DFT results

With r2SCAN+rVV10, we obtain for InAlY2I8 (P-1) a cell volume of 496.6 Å³ and a number of formula units Z of 1.
Calculations on K2B2Se7 (C2/c) with r2SCAN+rVV10 yield a cell volume of 1133 Å³ and a number of formula units Z of 4.
With r2SCAN+U, we obtain for VGaFe3O8 (Cm) a cell volume (26 atoms) of 296.9 Å³ and a volume per atom of 11.42 Å³.
With r2SCAN+D3(BJ), we obtain for tetragonal BiOBr (P4/nmm) a cell volume (Z = 2) of 125.7 Å³.
Calculations on AsNbS4 (Cm) with PBE+D3(BJ) yield a cell volume of 240.0 Å³ and a number of formula units Z of 2.
With r2SCAN+D4, we obtain for TiNBr (R-3m) a cell volume (hexagonal axes, 18 atoms) of 292.7 Å³ and a volume per atom of 16.26 Å³.
Calculations on GaIn3Au2Ag10 (Pmmm) with MACE-MPA-0 (machine-learned potential) yield a cell volume of 298.3 Å³ and a number of formula units Z of 1.
Calculations on PuNiCsS3 (Cmcm) with r2SCAN+rVV10 yield a cell volume (Z = 4) of 613.2 Å³ and a volume per atom of 25.55 Å³.
With DFT (r2SCAN), we obtain for Ga4Ag3Pt (R3) a cell volume (hexagonal axes) of 394.4 Å³ and a number of formula units Z of 3.
With DFT-PBEsol, we obtain for GaInAs2 (P3m1) a cell volume of 101.8 Å³ and a number of formula units Z of 1.
With OFR2, we obtain for FeTc2 (I4/mmm) a cell volume of 79.92 Å³ and a number of atoms in the cell of 6.
With rev-vdW-DF2, we obtain for θ-TaN (P-6m2) a cell volume of 21.65 Å³, a number of formula units Z of 1 and a volume per atom of 10.83 Å³.
Calculations on Ga3Cu2La (P6/mmm) with DFT (r2SCAN) yield a cell volume (Z = 1) of 103.7 Å³.
With r2SCAN+rVV10, we obtain for ZrPd2O6 (P-31m) a cell volume of 100.9 Å³ and a number of formula units Z of 1.
With PET-OMat-S (machine-learned potential), we obtain for MnFeNi (I4mm) (remark: not the ground state) a cell volume of 67.90 Å³, a number of atoms in the cell of 6 and a volume per atom of 11.32 Å³.
Calculations on WLiNaO4 (R3) with DFT-PBEsol (remark: doubtful: the cell isn't fully relaxed) yield a cell volume (hexagonal axes, Z = 18) of 1992 Å³.